Simulation summary

According to r²SCAN, for the best-conducting or the mean polarisation, Ti₃S₄ (space group P6₃/m) (remark: above a zero of ε1 at 0.42 eV that is too damped to count) has an energy of the lowest plasmon for the best-conducting or the mean polarisation of 2.79 eV.
According to r²SCAN, for the best-conducting or the mean polarisation, CaPd₂Zn₃ (space group P6/mmm) has an energy of the lowest plasmon for the best-conducting or the mean polarisation of 6.96 eV.
According to r²SCAN, for the best-conducting or the mean polarisation, Mg2Si (space group Pnma) has an energy of the lowest plasmon for the best-conducting or the mean polarisation of 13.92 eV.
At the r²SCAN, for the best-conducting or the mean polarisation level, Sr₂Mg₁₅Hg₂ (space group R-3m) shows an energy of the lowest plasmon for the best-conducting or the mean polarisation of 10.11 eV.
According to r²SCAN, for the best-conducting or the mean polarisation, CaAl₄ (space group I4/mmm) (wavelength: 260, thickness: 10) (remark: above a zero of ε1 at 1.46 eV that is too damped to count) has an energy of the lowest plasmon for the best-conducting or the mean polarisation of 13.48 eV.
According to r²SCAN, for the best-conducting or the mean polarisation, RbBi (space group Pmma) (remark: above a zero of ε1 at 0.59 eV that is too damped to count) has an energy of the lowest plasmon for the best-conducting or the mean polarisation of 9.03 eV.
According to r²SCAN, for the best-conducting or the mean polarisation, Zr₅Ag₄ (space group I4/mmm) (remark: above a zero of ε1 at 1.25 eV that is too damped to count) has an energy of the lowest plasmon for the best-conducting or the mean polarisation of 13.45 eV.
According to r²SCAN+rVV10, for the best-conducting or the mean polarisation, YTe2S (space group Cmcm) has an energy of the lowest plasmon for the best-conducting or the mean polarisation of 17.17 eV.
At the r²SCAN, for the best-conducting or the mean polarisation level, Mg₂Rh₅BeB₂ (space group P4/mbm) (remark: above a zero of ε1 at 2.30 eV that is too damped to count) shows an energy of the lowest plasmon for the best-conducting or the mean polarisation of 17.21 eV.
At the r²SCAN, for the best-conducting or the mean polarisation level, CaMgPd (space group Pnma) shows an energy of the lowest plasmon for the best-conducting or the mean polarisation of 7.30 eV.
At the r²SCAN, for the best-conducting or the mean polarisation level, ScNiSi₃ (space group Cmmm) shows an energy of the lowest plasmon for the best-conducting or the mean polarisation of 18.28 eV.
According to r²SCAN, for the best-conducting or the mean polarisation, Mg₅Ga₂Sn (space group P4/mmm) has an energy of the lowest plasmon for the best-conducting or the mean polarisation of 13.04 eV.